DFT results

## RuNbO4 in Cmmm, No. 65
PET-OMat-S (machine-learned potential) results
unit cell volume: 138.6 Å³
number of formula units Z: 2

## NbSiAs in P4/nmm
r²SCAN results
unit cell volume: 97.05 Å³
number of atoms in the cell: 6

## Rb2AuI4 in P4/mmm, No. 123
r²SCAN results
unit cell volume (7 atoms): 327.2 Å³

## BiRhF6 in R-3, No. 148
GGA-PBEsol results
unit cell volume (hexagonal axes, Z = 3): 359.6 Å³

## RbFe2O6 in Fd-3m, No. 227
PET-OMat-S (machine-learned potential) results
unit cell volume: 974.7 Å³
number of formula units Z: 8

## ThIrAl in P-62m, No. 189
r2SCAN+D3(BJ) results
unit cell volume (9 atoms): 183.2 Å³
volume per atom: 20.36 Å³

## CsLaS2 in R3m, No. 160
MACE-MPA-0 (machine-learned potential) results
unit cell volume (hexagonal axes, 12 atoms): 399.6 Å³
volume per atom: 33.30 Å³

## Sc4CoPd2Zn in R-3m, No. 166
GGA-PBEsol results
unit cell volume (hexagonal axes, Z = 3): 405.2 Å³